formula	space group	case	functional	remark	result
As2 F2 O8 Sr1 V2	P1, triclinic	-	Boltzmann equation in r2SCAN+U	-	κC/(κP + κC) at T = 300 K (r2SCAN+U phonon BTE) 11.17 %; mean relative phonon linewidth at 300 K (BTE, r2SCAN+U) 1.97 %
Ca2 Mg1 S3	P3̄m1, trigonal	-	r²SCAN	-	formation energy -2.2 eV per atom
As1 Bi3 S3	P2₁/m, monoclinic	-	r2SCAN+rVV10	-	volume 27 Å³/atom
Al4 Cu1 Ir5	P4/mmm, tetragonal	-	r²SCAN	-	volume 13 Å³/atom
amorphous Se-Sb-Si (30 at.% Sb and 15 at.% Si, balance Se)	-	-	r2SCAN+rVV10	a learned potential made the glass	mass density 4.502 g/cm³; Young's modulus E 18.694 GPa; mean coordination 2.653; bond length averaged over all bonds 2.524 Å; formation energy E_f -0.238 eV per atom
Si1 Ti5	P6̄2m, hexagonal	-	r²SCAN	-	average QTAIM atomic volume of Ti 14.7 Å^3; average QTAIM atomic volume of Si 23.2 Å^3
Cd2 Dy1	P6/mmm, hexagonal	-	r²SCAN	-	R(450 nm) 42 %; R(550 nm) 46 %; R(633 nm) 58 %; R(650 nm) 59 %
La4Y2O9	P3m1	-	HSE06+BSE	-	index of refraction at 589 nm (excitons included) 2.167
Bi1 Cr1 O4	Cmcm, orthorhombic	-	r2SCAN+U	-	theoretical min. direct gap 0.87 eV; theoretical band-gap energy (incl. SOC) 0.90 eV
Al8SbAs7	F-43m	-	r²SCAN	signs depend on the cell's orientation	41 component of the linear electro-optic tensor r 1.01 pm/V
Ag2CdSiSSe3	Cm	(010) surface, 8.2 Å film	HSE	-	theoretical lowest direct bandgap 2.149 eV
Ba1 P4 Te2	Pnma, orthorhombic	-	r²SCAN	-	Fröhlich-model mass m* of valence-band holes 0.76 m_e; Fröhlich effective mass for electrons 0.58 m_e
C₄H₆LiN₃O₆	P1̄, triclinic	-	r2SCAN+rVV10	-	effective mass of electrons 3.30 m_e
ordered In₁.₅Ga₀.₅O₃	R3̄, rhombohedral	Oᵢ	r2SCAN with HSE06 band edges	-	(+1/0) thermodynamic transition level above the valence band edge 1.07 eV; (+1/0) thermodynamic transition level below the conduction band edge 1.92 eV; (0/−2) thermodynamic transition level above the valence band edge 2.89 eV; (0/−2) thermodynamic transition level below the conduction band edge 0.11 eV
Bi1 K1 Te2 (110)	Fd3̄m, cubic	-	r²SCAN	-	E_surf 0.3 J/m^2
amorphous S-Sb-Se-Ge (31 at.% Sb, 12 at.% Se and 7 at.% Ge, balance S)	-	-	r²SCAN	a learned potential made the glass	static dielectric constant 15.4
Ag2HgGeTe2Se2	C2	-	r2SCAN+rVV10	-	ρ 6.50 g/cm³; decomposition energy (negative if stable) 36 meV/atom; cohesive energy 2.84 eV per atom
Bi2 Ca2 Se5	P3̄m1, trigonal	Bi_Se, crystallographic site 2d, x/a = 1/3, y/b = 2/3, z/c = 0.41	r2SCAN+rVV10 with HSE06 band edges	further charges may be stable	free-to-bound emission linewidth at 300 K (electron capture in charge state 0) 0.24 eV
In1 Pt2 Sc1 Sr1	I4̄m2, tetragonal	-	r²SCAN	-	ωp 4.01 eV; Fermi velocity vF (rms) 4.99 ×10⁵ m/s; interconnect figure of merit ρλ 16.0 ×10⁻¹⁶ Ω m²; minimum plasma energy ħω_p 4.01 eV; maximum plasma energy ħω_p 4.02 eV; ρ0λ along the best axis 15.5 ×10⁻¹⁶ Ω m²
Ru5 Ta1 Zr4	P4/mmm, tetragonal	-	r²SCAN	-	bulk modulus B 205 GPa
Cr3 Ir1 V4	P4/mmm, tetragonal	-	r2SCAN + spin-orbit coupling	-	magnetocrystalline anisotropy K 0.50 MJ/m³; MAE 0.046 meV per magnetic atom; spin-only saturation magnetization μ₀M_s 0.08 T
WC-type HfS	P-6m2	-	r²SCAN	-	Fermi-level DOS projected onto Hf 5d orbitals (per eV per Hf atom) 0.11; Fermi-level DOS projected onto S 3p orbitals (per eV per S atom) 0.002
InBi	P-6m2	Sn substituting for In, 1 in 18	r2SCAN+SOC	doubtful	ΔE_sub 0.3 eV
MgZn2(AsO4)2	P21/c	at 600 K	r²SCAN	-	third- to second-order force ratio F3/F2 in percent at classical thermal displacements 22; percentage of the inverse lifetime of heat-carrying phonons due to four-phonon collisions 25; Wigner coherence term as a percentage of total κL 43
Ba4Mg(CN2)4F2	P21/c	holes	r2SCAN + spin-orbit coupling	-	thermopower at 300 K for a doping level of 1e+18 cm⁻³ 604 μV K⁻¹; thermopower at 300 K for a doping level of 1e+19 cm⁻³ 407 μV K⁻¹; thermopower at 300 K for a doping level of 1e+20 cm⁻³ 222 μV K⁻¹; thermopower at 300 K for a doping level of 1e+21 cm⁻³ 79 μV K⁻¹
Ni2 Pt1 Sn6	P3̄1m, trigonal	-	r²SCAN	-	shortest Ni–Sn distance 2.55 Å; shortest Pt–Sn distance 2.69 Å
Nb3Ru	Fm-3m	at 10 GPa	HSE	-	theoretical bandgap energy 0.0 eV
C₆H₁₂Cl₂GeSe₂	Cmc2₁, orthorhombic	holes	HSE06 + spin-orbit coupling	-	thermopower at 900 K for a doping level of 1e+18 cm⁻³ 730 μV K⁻¹; thermopower at 900 K for a doping level of 1e+19 cm⁻³ 532 μV K⁻¹; thermopower at 900 K for a doping level of 1e+20 cm⁻³ 332 μV K⁻¹; thermopower at 900 K for a doping level of 1e+21 cm⁻³ 124 μV K⁻¹
ordered K₀.₅Rb₀.₅CdIrCl₆	C2, monoclinic	ε_[100] = +2%, uniaxial	r²SCAN	-	volume 29 Å³/atom
SrZrO₃(010) (Pnma) on a CaZrO₃(010) (Pnma) substrate	-	-	r2SCAN+rVV10	-	interfacial work of separation 2.97 J/m^2; smallest cross-interface atomic separation 2.09 Å; interface dipole 1.12 eV
Ir2 La3 Y1	C2/m, monoclinic	-	r²SCAN	-	principal EFG component Vzz at the Y site -3.41 ×10²¹ V/m²; EFG asymmetry parameter η at the Y site 0.23
InAl3N3P	Pm	-0.75% biaxial strain in the (001) plane	r2SCANh	-	theoretical bandgap energy 0.8 eV